1. hexagonal Sm3AgSiS7 [P6_3]: DFT-r2SCAN vibrational contribution to the entropy at 50 K 38 J/(mol K), vibrational contribution to the entropy at 100 K 120 J/(mol K), vibrational contribution to the entropy at 200 K 263 J/(mol K), vibrational contribution to the entropy at 298 K 365 J/(mol K), vibrational contribution to the entropy at 600 K 562 J/(mol K), vibrational contribution to the entropy at 1000 K 713 J/(mol K)
2. trigonal YCoTeO6 [P-31c]: r2SCAN+U C_V at 50 K 17.1 J/(mol K), C_V at 100 K 54.0 J/(mol K), C_V at 200 K 118.8 J/(mol K), C_V at 298 K 159.3 J/(mol K), C_V at 600 K 204.3 J/(mol K), C_V at 1000 K 216.9 J/(mol K)
3. tetragonal MnCo2Fe9 [P4/mmm]: PBEsol+DMFT γ 94.84 mJ/(mol K²)
4. monoclinic La2Ru2Sn2N [C2/m]: DFT-r2SCAN ΔE_hull 74 meV per atom, energy of cohesion 5.24 eV per atom, density of states at the Fermi level 0.51 per eV per atom, γ_band 8.47 mJ/(mol K²), crystallographic density D_x 7.96 g cm⁻³, SOC-corrected formation energy -0.706 eV per atom
5. amorphous Te0.4Se0.36Ge0.24: r2SCAN+rVV10 (remark: a learned potential made the glass) vibrational entropy at room temperature 5.35 k_B per atom, ZPVE 23.8 meV per atom
6. V5Co8 [R-3m], (10-11) surface, 3.9 Å film: PBEsol+DMFT γ 152.0 mJ/(mol K²)
7. monoclinic Zr2Au3Al2 [C2/m]: DFT-r2SCAN ΔE_hull 69 meV per atom, energy of cohesion 4.70 eV per atom, density of states at the Fermi level 0.37 per eV per atom, γ_band 6.02 mJ/(mol K²), crystallographic density D_x 10.81 g cm⁻³, SOC-corrected formation energy -0.611 eV per atom
8. trigonal CaAgZn2Ga2 [P-3m1]: DFT-r2SCAN ΔE_hull 89 meV per atom, energy of cohesion 2.52 eV per atom, density of states at the Fermi level 0.32 per eV per atom, γ_band 4.50 mJ/(mol K²), crystallographic density D_x 6.14 g cm⁻³
9. orthorhombic Eu3Au [Pnma]: DFT-r2SCAN ΔE_hull 0.0 meV per atom, energy of cohesion 2.98 eV per atom, density of states at the Fermi level 1.05 per eV per atom, γ_band 9.92 mJ/(mol K²), crystallographic density D_x 7.89 g cm⁻³, SOC-corrected formation energy -0.504 eV per atom
10. orthorhombic Ta3Co4Cu [Pmmm]: PBEsol+DMFT γ 31.360 mJ/(mol K²)
11. Cu2TiP2 [P-3m1]: DFT-PBEsol lowest optical-branch frequency at the BZ center (negative for an imaginary mode) 124.3 cm⁻¹, orientation-averaged linear thermal expansion coefficient α_L(300 K) 11.62 ×10⁻⁶ K⁻¹, macroscopic Grüneisen parameter at room temperature 1.895, molar heat capacity at constant pressure and 300 K 114.60 J/(mol K), S(298.15 K) 139.75 J/(mol K)
12. tetragonal VPd9Au2 [P4/mmm]: DFT-r2SCAN ΔE_hull 14 meV per atom, energy of cohesion 4.18 eV per atom, density of states at the Fermi level 1.04 per eV per atom, γ_band 29.5 mJ/(mol K²), crystallographic density D_x 12.77 g cm⁻³, SOC-corrected formation energy -0.153 eV per atom
13. rhombohedral Mg4Rh3Ni [R-3m]: PBEsol+DMFT γ 10.664 mJ/(mol K²)
14. B1 barium monoxide (BaO): DFT-r2SCAN orientation-averaged linear thermal expansion coefficient α_L(300 K) 14.42 ×10⁻⁶ K⁻¹, macroscopic Grüneisen parameter at room temperature 1.802, molar heat capacity at constant pressure and 300 K 48.00 J/(mol K), S(298.15 K) 71.86 J/(mol K) [expt.: linear thermal expansion coefficient = 12.8 10⁻⁶/K, Grüneisen parameter = 1.56, heat capacity = 47.78 J/(mol K), standard entropy = 70.2 J/(mol K) (298 K)]
15. tetragonal CaYMgZn [P4mm]: DFT-r2SCAN ΔE_hull 41 meV per atom, energy of cohesion 2.55 eV per atom, density of states at the Fermi level 0.68 per eV per atom, γ_band 6.44 mJ/(mol K²), crystallographic density D_x 3.45 g cm⁻³
16. tetragonal La2YSnC [P4/mmm]: DFT-r2SCAN ΔE_hull 37 meV per atom, energy of cohesion 5.21 eV per atom, density of states at the Fermi level 0.49 per eV per atom, γ_band 5.80 mJ/(mol K²), crystallographic density D_x 6.14 g cm⁻³, SOC-corrected formation energy -0.636 eV per atom